DFT results

- CdS (P3m1, trigonal): DFT (PBEsol) conventional cell volume (20 atoms) 496.2 Å³, volume per atom 24.81 Å³
- Tl3Ca3SeS2Cl3 (Cm, monoclinic): rVV10 conventional cell volume 686.2 Å³, number of formula units Z 2, volume per atom 28.59 Å³
- Ca3SiSe (Imma, orthorhombic): MACE-MPA-0+D3(BJ) (machine-learned potential) conventional cell volume (Z = 4) 585.2 Å³
- Au4Pt (I4/m, tetragonal): HSE06 hybrid DFT conventional cell volume (Z = 2) 170.2 Å³
- Bi4SrBaO12 (C2/m, monoclinic): SevenNet-l3i5 (machine-learned potential) conventional cell volume (36 atoms) 629.5 Å³
- NbTa2C3 (I4/mmm, tetragonal): DFT (PBE) conventional cell volume (12 atoms) 134.6 Å³, volume per atom 11.22 Å³
- Al3ScO6 (R3, rhombohedral): DFT (PBEsol) conventional cell volume (hexagonal axes) 277.3 Å³, number of atoms in the cell 30
- fluorite-type Al2Pt: r2SCAN meta-GGA conventional cell volume (12 atoms) 205.3 Å³
- CaRb2O2 (Ibam, orthorhombic): r2SCAN meta-GGA conventional cell volume (20 atoms) 443.2 Å³
- Mo4STe7 (P3m1): r2SCAN+rVV10 conventional cell volume 295.0 Å³, number of atoms in the cell 12
- K7GeO8P (P21, monoclinic): HSE06 hybrid DFT conventional cell volume 618.5 Å³, number of atoms in the cell 34
- RuHfP (P4/nmm, tetragonal): r2SCAN meta-GGA conventional cell volume (6 atoms) 92.16 Å³
- SnTi2 (P63/mmc, hexagonal): MS0 conventional cell volume 108.3 Å³, number of atoms in the cell 6
- Pt2TiS2Se4 (C2/m, monoclinic): DFT-LDA conventional cell volume (18 atoms) 347.5 Å³
- Cr3Pd (Pm-3n): r2SCAN meta-GGA conventional cell volume 98.47 Å³, number of atoms in the cell 8, volume per atom 12.31 Å³
- TiMnLiO4 (P3121, trigonal): r2SCAN+U conventional cell volume (Z = 6) 445.2 Å³
- AlCo3Rh3Ta (Amm2, orthorhombic): r2SCAN meta-GGA conventional cell volume (16 atoms) 205.2 Å³
- Al10Ge2O19 (Cmc21, orthorhombic): r2SCAN meta-GGA conventional cell volume 1388 Å³, number of formula units Z 4, volume per atom 11.19 Å³
- GaCd2AgO4 (Pmn21, orthorhombic): r2SCAN meta-GGA conventional cell volume 238.6 Å³, number of atoms in the cell 16
- WLaN3 (Pna21, orthorhombic): r2SCAN meta-GGA conventional cell volume (20 atoms) 259.2 Å³
- ScAuO2 (R-3m, rhombohedral): r2SCAN+rVV10 conventional cell volume (hexagonal axes) 163.7 Å³, number of formula units Z 3
- Sc2GeTe (P3m1, trigonal): r2SCAN meta-GGA conventional cell volume 190.4 Å³, number of atoms in the cell 8
- ZnHg7SSe7 (P3m1): r2SCAN+SOC conventional cell volume 447.6 Å³, number of formula units Z 1
- Ni3Ru5 (P-6m2, hexagonal): SevenNet-0 (machine-learned potential) conventional cell volume 102.9 Å³, number of formula units Z 1